First-principles data

compound; symmetry; case; functional; remark; result; lab value
rock salt PbTe; -; -; DFT-PBEsol; doubtful; εs 189; static permittivity 428 (298 K)
NaAuTe; P6_3/mmc; -; DFT-PBEsol; -; "VRH shear modulus G 13.60 GPa; VRH-averaged elastic modulus E 36.27 GPa; C11 111.8 GPa; C12 71.18 GPa; C13 12.57 GPa; C33 25.26 GPa"; -
Ga5AlSb6; P2; neutral Al antisite on the Sb site (next to 1 Al and 3 Ga), calculated in a cell of 24 atoms; DFT-PBE; -; theoretical HOMO-LUMO energy gap ΔEHL 0.000 eV; -
La2Ir2Br; P-6m2; -; DFT-r2SCAN; -; phonon-limited resistivity along the most conductive direction at 300 K 104.03 micro-ohm cm; -
HfSSe; P3m1; 2D sheet, 2-layer-thick film; DFT (LDA); -; cleavage energy Ecl 0.2 J/m2; -
TlFeO2; Ima2; -; r2SCAN linear response, Monte Carlo; -; Néel temperature from linear-response theory 948 K; -
rhombohedral PdAl; -; -; DFT-r2SCAN; -; "volumetric mass density 7.73 g/cm3; energy relative to competing phases 6 meV per atom; E_coh 4.77 eV/atom; N(EF) 0.21 per eV per atom"; density 7.75 g/cm³ (rhombohedral, 298 K, X-ray density, X-ray diffraction)
Li2Zn2TlP3; Imm2; -; DFT-r2SCAN; -; mean atomic volume 18 Å^3/atom; -
WC-type NbN; P-6m2; -; DFT-PBEsol; -; softest optical mode frequency at q = 0 (negative if unstable) 524.3 1/cm; -
rock-salt SrSe; Fm-3m; -1.2% biaxial strain in the (001) plane; mBJ; -; theoretical minimum vertical band gap 3.513 eV; unstrained SrSe (NaCl type, Fm-3m): smallest direct gap 4.47 eV (single crystal, 2 K, direct gap at X point)
TiPN3; Cmcm; -; DFT-r2SCAN; -; enthalpy of formation -0.9 eV/atom; -
Rb2Pt3S4; Fmmm; -; r2SCAN+rVV10; -; "volumetric mass density 6.68 g/cm3; energy relative to competing phases 16 meV per atom; E_coh 4.42 eV/atom"; -
LiGaAl; Cmcm; -; DFT-r2SCAN; -; "total solar absorptance of a smooth, flat surface 30 %; −ε1/ε2 at 250 nm 2.72; reflectivity R(λ = 250 nm) 81 %; daylight transmittance at a film thickness of 10 nm 11 %"; -
Lu4Zn15; Pmmm; -; DFT-r2SCAN; -; magnetic moment per atom 0.0 Bohr magnetons per atom; -
CsNO2(001) surface; Imm2; -; r2SCAN+rVV10; may be polar; surface energy γ 0.2 J/m2; -
ordered AlP0.5As0.5; P3m1; ε_biax = +1.2% in the (11-20) plane; DFT-PBEsol; -; out-of-plane strain normal to (11-20) -0.774 %; -
Zr2Pb2B; P-3m1; -; DFT-r2SCAN; -; "volumetric mass density 9.02 g/cm3; energy relative to competing phases 226 meV per atom; E_coh 4.95 eV/atom; N(EF) 0.75 per eV per atom"; -
Na2Mn5Ge2O10; C2; -; r2SCAN+U; -; magnetic moment per atom 0.3 Bohr magnetons per atom; -
sulvanite-type Cu3NbSe4; -; -; DFT-r2SCAN; -; "volumetric mass density 5.48 g/cm3; energy relative to competing phases -94 meV per atom; E_coh 4.14 eV/atom"; -
Co4H; Pm-3m; -; DFT-r2SCAN; -; "volumetric mass density 8.75 g/cm3; E_coh 4.17 eV/atom; N(EF) 0.61 per eV per atom"; -
CoPt5P; P4/mmm; double counting: fixed, kelvin: 600; PBEsol+DMFT at 600 K with a fixed double counting; -; relative DMFT spectral weight of the magnetic ions at the poorer gap edge (taken as 0 for no gap or a gap set by a wide band) 0.0 %; -
LiTi2Ni3Sb3; I-4m2; -; DFT-PBE; -; magnetic moment per atom 0.0 Bohr magnetons per atom; -
CsNaAc2O4; P-6m2; -; DFT-r2SCAN; -; "volumetric mass density 6.81 g/cm3; E_coh 5.22 eV/atom"; -
CsNaSn2Se5; Cc; -; DFT-PBEsol; -; enthalpy of formation -0.7 eV/atom; -
HgIBr; P2_12_12_1; -; r2SCAN+rVV10; -; "modulus of elasticity in shear 5 GPa; E 14 GPa"; -
NiTcO3; R3c; -; DFT-HSE06; -; mean atomic volume 10 Å^3/atom; -
ordered Ga0.25Al0.75As; P3m1; -; DFT-PBE; -; theoretical bandgap 1.0 eV; Ga0.25Al0.75As (alloy, F-43m): band gap 2.0 eV (300 K, indirect, Schottky barrier photoresponse)
InSe; R3m; 2D sheet, 2-layer-thick film; PBE+D4; -; cleavage energy Ecl 0.3 J/m2; -
Sc3Ni2Cu5Zn4; R-3m; -; DFT-r2SCAN; -; "volumetric mass density 7.11 g/cm3; E_coh 3.60 eV/atom; N(EF) 0.40 per eV per atom"; -
RbTl4Cl5; R-3m; -; r2SCAN+rVV10; -; magnetic moment per atom 0.0 Bohr magnetons per atom; -
TlInS2; R-3m; -; DFT-r2SCAN; -; "volumetric mass density 6.58 g/cm3; energy relative to competing phases -33 meV per atom; E_coh 3.30 eV/atom"; -
cubic perovskite CsPbF3; -; -; a fit to the RPA's screening (on r2SCAN's bands); -; inverse screening length μ 1.24 Å⁻¹; -